DFT results

When TlGeRuO6 (P312) is calculated with DFT (r2SCAN), the energy above hull is 7 meV/atom, the cohesive energy is 4.49 eV/atom, the density is 7.51 g/cm³ and the formation energy with spin-orbit coupling is -1.224 eV/atom.